| formula | space group | functional | remark | result |
|---|---|---|---|---|
| GdMnAu$_2$ | No. 225 | r²SCAN | - | magnetic moment 2.8 μB/formula unit |
| Mg$_4$NiV$_3$P$_{16}$O$_{48}$ | No. 2 | r2SCAN+U | the magnetic order is undecided | total magnetic moment 5.00 μB per formula unit |
| VSi5C6 | P3m1 | PBEsol | another spin order may be lower | net magnetic moment 0.66 μB/formula unit |
| Sb$_2$Po$_2$S | No. 166 | r2SCAN+D4 | - | net magnetic moment 0.00 μB/formula unit |